formula; space group; case; method; result
MoAl4; I4/m, no. 87; -; HSE06 hybrid DFT; near-Fermi-level density of states (DOS, window half-width ≈ 0.2 eV) 0.386 states/eV per atom
SrHgAs; P-6m2, no. 187; with the lattice vectors of SrAuAs; DFT (PBEsol); "near-Fermi-level density of states (DOS, window half-width ≈ 0.2 eV) 0.547 states/eV per atom; average band velocity magnitude at E_F 5.300 10⁵ m/s; C11 105.1 GPa; C12 107.7 GPa; C13 37.42 GPa; C33 78.09 GPa"
Ti2Pt2Au2InAl; P-4m2; on the lattice of Ti2Pt2Cu2InAl; r2SCAN meta-GGA; near-Fermi-level density of states (DOS, window half-width ≈ 0.2 eV) 0.531 states/eV per atom
ScPd4CuGa2; P4/mmm, no. 123; -; r2SCAN+D3(BJ)-ATM; near-Fermi-level density of states (DOS, window half-width ≈ 0.2 eV) 0.452 states/eV per atom
Ta5Pd; P4/mmm, no. 123; (110) face, slab thickness = 9.3 Å; DFT-LDA; near-Fermi-level density of states (DOS, window half-width ≈ 0.2 eV) 1.049 states/eV per atom
Nb2Ru5; R-3m, no. 166; with the lattice vectors of Mo2Ru5; GAM; near-Fermi-level density of states (DOS, window half-width ≈ 0.2 eV) 1.253 states/eV per atom
vanadium(IV) sulfide; R3m, no. 160; -; PBEsol+SOC; "near-Fermi-level density of states (DOS, window half-width ≈ 0.2 eV) 0.596 states/eV per atom; highest spin magnetic moment among all atomic sites 0.687 μB; maximum absolute site-resolved orbital moment m_orb 0.001 μB"
Ta3Sb4; I4/mmm, no. 139; with the lattice vectors of Zr3Sb4; LAK; near-Fermi-level density of states (DOS, window half-width ≈ 0.2 eV) 0.539 states/eV per atom